{"compound": "monoclinic yttrium oxytungstate (Y2WO6)", "method": "r2SCAN", "C_V at 50 K [J/(mol K)]": 22.5, "C_V at 100 K [J/(mol K)]": 67.5, "C_V at 200 K [J/(mol K)]": 134.1, "C_V at 298 K [J/(mol K)]": 170.1, "C_V at 600 K [J/(mol K)]": 207.0, "C_V at 1000 K [J/(mol K)]": 217.8}
{"compound": "AgIn₅Se₄S₄", "space_group": "P-42m", "method": "r2SCAN+rVV10", "C_V at 50 K [J/(mol K)]": 130, "C_V at 100 K [J/(mol K)]": 227, "C_V at 200 K [J/(mol K)]": 305, "C_V at 298 K [J/(mol K)]": 328, "C_V at 600 K [J/(mol K)]": 343, "C_V at 1000 K [J/(mol K)]": 347}
{"compound": "Cu₃MoS₄", "space_group": "P-43m", "method": "r2SCAN", "C_V at 50 K [J/(mol K)]": 54.4, "C_V at 100 K [J/(mol K)]": 111.2, "C_V at 200 K [J/(mol K)]": 164.0, "C_V at 298 K [J/(mol K)]": 181.6, "C_V at 600 K [J/(mol K)]": 194.4, "C_V at 1000 K [J/(mol K)]": 197.6}
{"compound": "Ga₂CrSbO₈", "space_group": "Cmmm", "method": "r2SCAN+U", "C_V at 50 K [J/(mol K)]": 20, "C_V at 100 K [J/(mol K)]": 72, "C_V at 200 K [J/(mol K)]": 163, "C_V at 298 K [J/(mol K)]": 217, "C_V at 600 K [J/(mol K)]": 274, "C_V at 1000 K [J/(mol K)]": 289}
{"compound": "AlOCl", "space_group": "Pmmn", "method": "r2SCAN+rVV10", "C_V at 50 K [J/(mol K)]": 6.3, "C_V at 100 K [J/(mol K)]": 20.4, "C_V at 200 K [J/(mol K)]": 43.5, "C_V at 298 K [J/(mol K)]": 56.1, "C_V at 600 K [J/(mol K)]": 69.0, "C_V at 1000 K [J/(mol K)]": 72.6, "lab value": "AlOCl (phase not stated): heat capacity = 56.9 J/(mol K) (298 K)"}
{"compound": "TaV₂O₆", "space_group": "Amm2", "method": "r2SCAN+U", "C_V at 50 K [J/(mol K)]": 17.1, "C_V at 100 K [J/(mol K)]": 55.8, "C_V at 200 K [J/(mol K)]": 127.8, "C_V at 298 K [J/(mol K)]": 167.4, "C_V at 600 K [J/(mol K)]": 207.0, "C_V at 1000 K [J/(mol K)]": 217.8}
{"compound": "LiCrCl₄", "space_group": "Imma", "method": "r2SCAN+U", "C_V at 50 K [J/(mol K)]": 28.2, "C_V at 100 K [J/(mol K)]": 76.2, "C_V at 200 K [J/(mol K)]": 121.8, "C_V at 298 K [J/(mol K)]": 135.6, "C_V at 600 K [J/(mol K)]": 145.8, "C_V at 1000 K [J/(mol K)]": 148.2}
{"compound": "strontium tantalum oxynitride (SrTaO2N)", "space_group": "Cc", "method": "r2SCAN", "C_V at 50 K [J/(mol K)]": 20.5, "C_V at 100 K [J/(mol K)]": 49.5, "C_V at 200 K [J/(mol K)]": 83.0, "C_V at 298 K [J/(mol K)]": 99.5, "C_V at 600 K [J/(mol K)]": 116.5, "C_V at 1000 K [J/(mol K)]": 121.5}
{"compound": "CaInVF6", "space_group": "P312", "method": "r2SCAN+U", "C_V at 50 K [J/(mol K)]": 61.2, "C_V at 100 K [J/(mol K)]": 110.7, "C_V at 200 K [J/(mol K)]": 171.0, "C_V at 298 K [J/(mol K)]": 196.2, "C_V at 600 K [J/(mol K)]": 216.9, "C_V at 1000 K [J/(mol K)]": 221.4}
{"compound": "ScRuP", "space_group": "P-62m", "method": "r2SCAN", "C_V at 50 K [J/(mol K)]": 11.4, "C_V at 100 K [J/(mol K)]": 33.6, "C_V at 200 K [J/(mol K)]": 58.2, "C_V at 298 K [J/(mol K)]": 66.3, "C_V at 600 K [J/(mol K)]": 72.6, "C_V at 1000 K [J/(mol K)]": 74.1}
{"compound": "BaFe₄O₇", "space_group": "P6₃/m", "method": "r2SCAN+U", "C_V at 50 K [J/(mol K)]": 37, "C_V at 100 K [J/(mol K)]": 100, "C_V at 200 K [J/(mol K)]": 190, "C_V at 298 K [J/(mol K)]": 234, "C_V at 600 K [J/(mol K)]": 280, "C_V at 1000 K [J/(mol K)]": 292}
{"compound": "CaTi4(PO4)6", "space_group": "R-3", "method": "r2SCAN", "C_V at 50 K [J/(mol K)]": 77, "C_V at 100 K [J/(mol K)]": 214, "C_V at 200 K [J/(mol K)]": 427, "C_V at 298 K [J/(mol K)]": 560, "C_V at 600 K [J/(mol K)]": 752, "C_V at 1000 K [J/(mol K)]": 822}
{"compound": "Ba₅Bi₃", "space_group": "P6₃/mcm", "method": "r2SCAN+rVV10", "C_V at 50 K [J/(mol K)]": 146.4, "C_V at 100 K [J/(mol K)]": 183.2, "C_V at 200 K [J/(mol K)]": 195.2, "C_V at 298 K [J/(mol K)]": 197.6, "C_V at 600 K [J/(mol K)]": 199.2, "C_V at 1000 K [J/(mol K)]": 199.2}
{"compound": "AgCoS2", "space_group": "R-3m", "method": "r2SCAN", "C_V at 50 K [J/(mol K)]": 22.0, "C_V at 100 K [J/(mol K)]": 44.0, "C_V at 200 K [J/(mol K)]": 74.8, "C_V at 298 K [J/(mol K)]": 86.8, "C_V at 600 K [J/(mol K)]": 96.4, "C_V at 1000 K [J/(mol K)]": 98.4}
{"compound": "LaNiIO₆", "space_group": "P312", "method": "r2SCAN", "C_V at 50 K [J/(mol K)]": 28.8, "C_V at 100 K [J/(mol K)]": 70.2, "C_V at 200 K [J/(mol K)]": 133.2, "C_V at 298 K [J/(mol K)]": 169.2, "C_V at 600 K [J/(mol K)]": 207.0, "C_V at 1000 K [J/(mol K)]": 217.8}
{"compound": "AuAl₅S₈", "space_group": "F-43m", "method": "r2SCAN", "C_V at 50 K [J/(mol K)]": 50, "C_V at 100 K [J/(mol K)]": 139, "C_V at 200 K [J/(mol K)]": 256, "C_V at 298 K [J/(mol K)]": 301, "C_V at 600 K [J/(mol K)]": 336, "C_V at 1000 K [J/(mol K)]": 344}
{"compound": "NaBN2H6", "space_group": "P21/c", "method": "r2SCAN", "C_V at 50 K [J/(mol K)]": 21, "C_V at 100 K [J/(mol K)]": 49, "C_V at 200 K [J/(mol K)]": 80, "C_V at 298 K [J/(mol K)]": 103, "C_V at 600 K [J/(mol K)]": 155, "C_V at 1000 K [J/(mol K)]": 193}
{"compound": "MoTeSe", "space_group": "R3m", "method": "r2SCAN+rVV10", "C_V at 50 K [J/(mol K)]": 18.9, "C_V at 100 K [J/(mol K)]": 44.7, "C_V at 200 K [J/(mol K)]": 64.2, "C_V at 298 K [J/(mol K)]": 69.6, "C_V at 600 K [J/(mol K)]": 73.5, "C_V at 1000 K [J/(mol K)]": 74.4}
{"compound": "rock-salt TlBr", "space_group": "Fm-3m", "method": "r2SCAN+rVV10", "C_V at 50 K [J/(mol K)]": 39.6, "C_V at 100 K [J/(mol K)]": 46.8, "C_V at 200 K [J/(mol K)]": 49.0, "C_V at 298 K [J/(mol K)]": 49.6, "C_V at 600 K [J/(mol K)]": 49.8, "C_V at 1000 K [J/(mol K)]": 49.8, "lab value": "TlBr (cubic, Pm-3m): heat capacity = 50.54 J/(mol K) (single crystal)"}
{"compound": "Sr₄Se₃S", "space_group": "R-3m", "method": "r2SCAN+rVV10", "C_V at 50 K [J/(mol K)]": 76.8, "C_V at 100 K [J/(mol K)]": 148.8, "C_V at 200 K [J/(mol K)]": 184.0, "C_V at 298 K [J/(mol K)]": 192.8, "C_V at 600 K [J/(mol K)]": 197.6, "C_V at 1000 K [J/(mol K)]": 199.2}
{"compound": "ScSeS", "space_group": "C2/m", "method": "r2SCAN", "C_V at 50 K [J/(mol K)]": 18.0, "C_V at 100 K [J/(mol K)]": 42.3, "C_V at 200 K [J/(mol K)]": 63.0, "C_V at 298 K [J/(mol K)]": 69.0, "C_V at 600 K [J/(mol K)]": 73.2, "C_V at 1000 K [J/(mol K)]": 74.4}
{"compound": "cesium octafluororhenate(VII) (CsReF8)", "space_group": "P4/nmm", "method": "r2SCAN", "C_V at 50 K [J/(mol K)]": 75, "C_V at 100 K [J/(mol K)]": 102, "C_V at 200 K [J/(mol K)]": 161, "C_V at 298 K [J/(mol K)]": 197, "C_V at 600 K [J/(mol K)]": 234, "C_V at 1000 K [J/(mol K)]": 243}
{"compound": "AuAsO2", "space_group": "C2", "method": "r2SCAN+rVV10", "C_V at 50 K [J/(mol K)]": 25.2, "C_V at 100 K [J/(mol K)]": 43.6, "C_V at 200 K [J/(mol K)]": 66.0, "C_V at 298 K [J/(mol K)]": 78.4, "C_V at 600 K [J/(mol K)]": 92.8, "C_V at 1000 K [J/(mol K)]": 96.8}
{"compound": "NaPrTiO₄", "space_group": "P4/nmm", "method": "r2SCAN", "C_V at 50 K [J/(mol K)]": 27.3, "C_V at 100 K [J/(mol K)]": 67.9, "C_V at 200 K [J/(mol K)]": 116.9, "C_V at 298 K [J/(mol K)]": 140.0, "C_V at 600 K [J/(mol K)]": 163.8, "C_V at 1000 K [J/(mol K)]": 170.1}
{"compound": "AgAuF6", "space_group": "P312", "method": "r2SCAN", "C_V at 50 K [J/(mol K)]": 50.4, "C_V at 100 K [J/(mol K)]": 98.4, "C_V at 200 K [J/(mol K)]": 149.6, "C_V at 298 K [J/(mol K)]": 171.2, "C_V at 600 K [J/(mol K)]": 191.2, "C_V at 1000 K [J/(mol K)]": 196.8}
{"compound": "Ca₃NiTiO₆", "space_group": "R-3c", "method": "r2SCAN+U", "C_V at 50 K [J/(mol K)]": 28, "C_V at 100 K [J/(mol K)]": 95, "C_V at 200 K [J/(mol K)]": 182, "C_V at 298 K [J/(mol K)]": 222, "C_V at 600 K [J/(mol K)]": 258, "C_V at 1000 K [J/(mol K)]": 268}
{"compound": "thallium carbodiimide (Tl2CN2)", "space_group": "P-1", "method": "r2SCAN+rVV10", "C_V at 50 K [J/(mol K)]": 46.5, "C_V at 100 K [J/(mol K)]": 69.5, "C_V at 200 K [J/(mol K)]": 87.5, "C_V at 298 K [J/(mol K)]": 96.5, "C_V at 600 K [J/(mol K)]": 110.0, "C_V at 1000 K [J/(mol K)]": 117.5}
{"compound": "Y₂MnScS₆", "space_group": "P2₁/c", "method": "r2SCAN", "C_V at 50 K [J/(mol K)]": 51, "C_V at 100 K [J/(mol K)]": 131, "C_V at 200 K [J/(mol K)]": 205, "C_V at 298 K [J/(mol K)]": 227, "C_V at 600 K [J/(mol K)]": 244, "C_V at 1000 K [J/(mol K)]": 247}
{"compound": "Re₂O₅(SO₄)₂", "space_group": "Pba2", "method": "r2SCAN+rVV10", "C_V at 50 K [J/(mol K)]": 51, "C_V at 100 K [J/(mol K)]": 119, "C_V at 200 K [J/(mol K)]": 216, "C_V at 298 K [J/(mol K)]": 275, "C_V at 600 K [J/(mol K)]": 364, "C_V at 1000 K [J/(mol K)]": 398}
{"compound": "AgZnPdF₆", "space_group": "C2/c", "method": "r2SCAN", "C_V at 50 K [J/(mol K)]": 53.1, "C_V at 100 K [J/(mol K)]": 110.7, "C_V at 200 K [J/(mol K)]": 172.8, "C_V at 298 K [J/(mol K)]": 197.1, "C_V at 600 K [J/(mol K)]": 216.9, "C_V at 1000 K [J/(mol K)]": 221.4}
{"compound": "Ag2PdF5", "space_group": "C2/c", "method": "r2SCAN", "C_V at 50 K [J/(mol K)]": 60.8, "C_V at 100 K [J/(mol K)]": 112.0, "C_V at 200 K [J/(mol K)]": 159.2, "C_V at 298 K [J/(mol K)]": 177.6, "C_V at 600 K [J/(mol K)]": 193.6, "C_V at 1000 K [J/(mol K)]": 197.6}
{"compound": "CuGaTeS", "space_group": "Cc", "method": "r2SCAN", "C_V at 50 K [J/(mol K)]": 32.4, "C_V at 100 K [J/(mol K)]": 62.8, "C_V at 200 K [J/(mol K)]": 86.4, "C_V at 298 K [J/(mol K)]": 93.2, "C_V at 600 K [J/(mol K)]": 98.0, "C_V at 1000 K [J/(mol K)]": 99.2}